SnGe2SiO8 (space group Imm2) by r2SCAN -> conventional cell volume 459.9 Å³, number of formula units Z 4
PbCeCuS4 (space group P2_1/m) by r2SCAN -> conventional cell volume (Z = 2) 302.7 Å³
CoGaGe (space group Pnma) by r2SCAN -> conventional cell volume 163.0 Å³, number of atoms in the cell 12
iron(II) bromide (space group P-3m1) by PBE+D3 (remark: D3 may have made this false) -> conventional cell volume 72.75 Å³, number of formula units Z 1
RbDyO2 (space group R-3m) by r2SCAN -> conventional cell volume (hexagonal axes) 204.7 Å³, number of atoms in the cell 12, volume per atom 17.06 Å³
MgAlGaO4 (space group Imma) by PBEsol -> conventional cell volume 279.3 Å³, number of atoms in the cell 28, volume per atom 9.976 Å³
Ru2RhAl (space group P4/mmm) by PBEsol -> conventional cell volume (Z = 1) 54.13 Å³
Cd3CoS4 (space group Amm2) by PBE -> conventional cell volume 384.6 Å³, number of atoms in the cell 16
MgSb4Te7 (space group P-3m1) by r²SCAN+rVV10 -> conventional cell volume 383.4 Å³, number of atoms in the cell 12
NbSSe (space group P-3m1) by optB86b-vdW -> conventional cell volume (6 atoms) 124.7 Å³
Ba4OS3 (space group Pmm2) by r²SCAN+rVV10 -> conventional cell volume (Z = 1) 241.2 Å³
MnFe8Pd3 (space group Pmmm) by HSE06 -> conventional cell volume (Z = 1) 167.8 Å³